First-principles data

K3NaTe2O6 [P-3]
functional: DFT (PBEsol)
cell volume V: 217.1 Å³
number of formula units Z: 1

MnFeO3 [C2/m]
functional: r2SCAN+U
volume of the conventional unit cell (Z = 4): 226.0 Å³
volume per atom: 11.30 Å³

Pb2ZrSnO6 [Pmm2]
functional: MACE-MPA-0 (machine-learned potential)
conventional cell volume (Z = 1): 147.3 Å³

matlockite-type lead bromofluoride
functional: r2SCAN+rVV10
unit cell volume: 131.4 Å³
number of formula units Z: 2
volume per atom: 21.90 Å³